Computed values

DFT (r2SCAN) run on CaRuZn3 in Cmcm, orthorhombic finished: absolute value of the nuclear quadrupole coupling constant of ruthenium = 25.6 MHz, highest ν_NQR(Ru) = 7.61 MHz
r2SCAN shifted to the HSE06 gap run on Ra2LaPaO6 in C2/m, monoclinic finished: E_onset (direct absorption, α = 1/μm) = 5.90 eV, theoretical onset energy in excess of the band gap E_g = 0.70 eV, E_onset (direct absorption, α = 10/μm) = 6.32 eV, direct optical absorption coefficient α at λ = 589 nm = 0.00 per μm, limiting efficiency of a 0.5-micrometre-thick solar cell based on the direct absorption spectrum = 0.0 %
HSE06 + SOC run on Ba2Bi2O2S3 in C2/m, monoclinic, hole carriers finished: Seebeck coefficient at 300 K and a carrier concentration of 1e+18 cm⁻³ = 478 μV K⁻¹, Seebeck coefficient at 300 K and a carrier concentration of 1e+19 cm⁻³ = 285 μV K⁻¹, Seebeck coefficient at 300 K and a carrier concentration of 1e+20 cm⁻³ = 136 μV K⁻¹, Seebeck coefficient at 300 K and a carrier concentration of 1e+21 cm⁻³ = 48 μV K⁻¹
DFT (r2SCAN) run on CaAl2Si2-type BaMg2As2, (20-21) surface finished: E_surf = 0.64 J/m^2
DFT (r2SCAN) run on TiAg2 in P6/mmm finished: enthalpy of formation = 0.11 eV per atom
r2SCAN+U run on CuCd3Os4O13F in Cm, monoclinic finished: rigidity modulus = 84 GPa, Young's modulus E = 217 GPa
DFT (r2SCAN) run on Ca4PdIn in C2/c, monoclinic finished: average QTAIM charge of Ca = 1.21 e, average QTAIM charge of Pd = -2.03 e, average QTAIM charge of In = -2.80 e
r2SCAN+SOC run on Sc4Ir2Si in R-3m (remark: doubtful: it includes the strain energy of another functional's geometry) finished: enthalpy of formation = -0.88 eV per atom
r2SCAN + SOC run on Al2(PO4)(OH)3 in C2/m, holes finished: Seebeck coefficient at 900 K and a carrier concentration of 1e+18 cm⁻³ = 822 μV K⁻¹, Seebeck coefficient at 900 K and a carrier concentration of 1e+19 cm⁻³ = 624 μV K⁻¹, Seebeck coefficient at 900 K and a carrier concentration of 1e+20 cm⁻³ = 425 μV K⁻¹, Seebeck coefficient at 900 K and a carrier concentration of 1e+21 cm⁻³ = 229 μV K⁻¹
DFT (r2SCAN) run on NdNiIn in P-62m finished: electric field gradient V_zz at In = -2.11 ×10²¹ V/m², asymmetry parameter of the electric field gradient at In = 0.44, absolute value of the nuclear quadrupole coupling constant of indium = 39.5 MHz, highest ν_NQR(In) = 6.47 MHz
r2SCAN+rVV10 run on rhombohedral LaCuO3 (10-14)/cubic SiC2N4 (110) finished: smallest cross-interface atomic separation = 1.60 Å, interface dipole = 0.01 eV
WC run on CoSn2 in Fm-3m, cubic, +0.5% biaxial strain in the (001) plane finished: mean density of states in a window of roughly ±0.2 eV centred on E_F = 0.579 states/eV per atom, mean magnitude of the group velocity on the Fermi surface = 5.623 10⁵ m/s, elastic strain energy = 0.590 meV per atom, average in-plane stress (tensile positive) = 0.954 GPa